Simulation summary

[PET-MAD-S 1.6+D3(BJ) (machine-learned potential)] Na3Sc2AlSb3H3 in R3: unit-cell volume (hexagonal axes) = 779.9 Å³, number of formula units Z = 3
[DFT-PBEsol] cobalt nickel silicide CoNiSi4 in R-3m: volume of the unit cell (hexagonal axes, Z = 6) = 455.9 Å³
[DFT-PBE] Co2Cu2Si in Ccc2: cell volume (20 atoms) = 241.6 Å³
[r2SCAN+rVV10] CdBe2Se3 in Cmc21: cell volume V = 483.1 Å³, number of atoms in the cell = 24, volume per atom = 20.13 Å³
[DFT-PBEsol] intermetallic MnFeCo6 in Cmmm (remark: doubtful): conventional cell volume = 165.5 Å³, number of atoms in the cell = 16, volume per atom = 10.35 Å³
[EAM (force field)] intermetallic Ni3AgCu2Au2 in R3m: unit cell volume (hexagonal axes, Z = 3) = 327.1 Å³
[r2SCAN+rVV10] yttrium nickel telluride YNiTe2 in P2/m: volume of the unit cell (Z = 2) = 206.6 Å³
[rVV10] TiWSeTe3 in P3m1: unit-cell volume (6 atoms) = 156.2 Å³
[PBE+D3(BJ)] InBAsSb in R3m: unit cell volume (hexagonal axes, Z = 3) = 279.2 Å³
[DFT-PBEsol] Sc3AsSe in P21/m: unit cell volume (Z = 2) = 210.3 Å³, volume per atom = 21.03 Å³
[rigid-ion Morse (force field)] Si3Ge5O16 in P1: unit-cell volume = 316.3 Å³, number of formula units Z = 1
[r2SCAN+rVV10] tin nitride Sn3N2 in P-3m1: unit cell volume (Z = 1) = 90.20 Å³
[DFT (r2SCAN)] intermetallic CuInSn in R-3m: unit cell volume (hexagonal axes, 18 atoms) = 385.3 Å³
[DFT (r2SCAN)] silver silicide Ag4Si in I-42m: volume of the unit cell = 180.6 Å³, number of atoms in the cell = 10, volume per atom = 18.06 Å³
[MACE-MPA-0 (machine-learned potential)] Cd4SSe2Te in R3m: cell volume (hexagonal axes) = 738.7 Å³, number of formula units Z = 3
[optB86b-vdW] CdTiO2Te in P4/mmm: conventional cell volume = 87.92 Å³, number of formula units Z = 1